1. YbRu$_2$Ir$_2$Sb$_{12}$ (C2/m): r²SCAN unit cell volume 814.6 Å³, number of atoms in the cell 34
2. HfZrTi2O8 (Cmm2): r²SCAN unit cell volume (24 atoms) 276.9 Å³
3. GeSc$_2$Te$_4$ (R$\bar{3}$m): LDA unit cell volume (hexagonal axes, Z = 3) 577.8 Å³, volume per atom 27.51 Å³
4. Pd$_2$InTi (P4/mmm): r2SCAN-L unit cell volume 67.96 Å³, number of formula units Z 1
5. InGaAsSb (R3m): MACE-MPA-0 (machine-learned potential) unit cell volume (hexagonal axes) 362.1 Å³, number of formula units Z 3
6. YHg (R$\bar{3}$m): WC unit cell volume (hexagonal axes) 161.6 Å³, number of atoms in the cell 6
7. NaScRuH$_6$ (F$\bar{4}$3m): SCAN+rVV10 unit cell volume 300.5 Å³, number of atoms in the cell 36
8. TiMoCo$_4$Ag$_2$ (P$\bar{4}$m2): MACE-MPA-0 (machine-learned potential) unit cell volume 108.6 Å³, number of atoms in the cell 8, volume per atom 13.58 Å³
9. Ti$_3$TaC$_4$ (P4/mmm): r²SCAN unit cell volume 83.28 Å³, number of atoms in the cell 8
10. K$_2$AgGaCl$_6$ (Fm$\bar{3}$m): SevenNet-0 (machine-learned potential) unit cell volume (Z = 4) 1069 Å³
11. Ag$_2$In$_2$SnSb (P$\bar{4}$m2): GGA-PBEsol unit cell volume (6 atoms) 146.6 Å³, volume per atom 24.44 Å³
12. Cd7S4TeSe2 (Cm): r2SCAN+D4 unit cell volume 763.5 Å³, number of formula units Z 2, volume per atom 27.27 Å³
13. BaHAt (P4/nmm): PET-MAD-S 1.6 (machine-learned potential) unit cell volume (Z = 2) 189.7 Å³
14. AgMg2GaSe4 (I-42m): r2SCAN+rVV10 unit cell volume 404.0 Å³, number of atoms in the cell 16
15. Co$_3$Si (Fm$\bar{3}$m): GGA-PBEsol unit cell volume 167.1 Å³, number of atoms in the cell 16
16. Cr2RhAu5 (I4/mmm): r2SCAN+rVV10 unit cell volume (16 atoms) 257.4 Å³
17. Cd3ZnSe2Te2 (P3m1): GGA-PBEsol unit cell volume 236.2 Å³, number of formula units Z 1
18. SnWMoSe$_3$S$_3$ (Cm): r2SCAN+D3(BJ) unit cell volume (18 atoms) 381.6 Å³, volume per atom 21.20 Å³
19. Y$_3$PdCd$_2$ (P$\bar{3}$m1): r²SCAN unit cell volume (Z = 1) 146.2 Å³, volume per atom 24.36 Å³
20. Cs2H2SSe (P1): PET-OMAD-S (machine-learned potential) unit cell volume (6 atoms) 184.9 Å³
21. barium metaniobate (Pmma): GGA-PBEsol unit cell volume (Z = 2) 250.1 Å³
22. C5H7S2Cl (P21/m): r2SCAN+D4 unit cell volume (Z = 2) 343.8 Å³, volume per atom 11.46 Å³
23. LaZnAl3 (I-4m2): MACE-MPA-0 (machine-learned potential) unit cell volume (10 atoms) 205.8 Å³
24. InN (F-43m): GGA-PBE unit cell volume 129.1 Å³, number of atoms in the cell 8
25. TaMoCo$_3$Ni$_3$ (Amm2): EAM (force field) unit cell volume (16 atoms) 191.2 Å³
26. hafnium(IV) sulfide (Fd$\bar{3}$m): MACE-MPA-0 (machine-learned potential) unit cell volume 1121 Å³, number of formula units Z 16, volume per atom 23.35 Å³
27. wurtzite germanium carbide: GGA-PBEsol unit cell volume 47.48 Å³, number of atoms in the cell 4
28. AgSbF4 (Pmn21): GGA-PBEsol unit cell volume (12 atoms) 164.8 Å³
29. SrTi$_2$SnO$_6$ (P4/mmm): GGA-PBEsol unit cell volume 118.4 Å³, number of formula units Z 1
30. BaSr$_2$As$_2$ (P$\bar{3}$m1): N12 unit cell volume 176.8 Å³, number of formula units Z 1, volume per atom 35.35 Å³
31. Ca$_3$BeTiN$_4$ (P$\bar{1}$): r²SCAN unit cell volume 259.7 Å³, number of formula units Z 2
32. Mg2Hg5Se2Te5 (R3m): r²SCAN unit cell volume (hexagonal axes, 42 atoms) 1386 Å³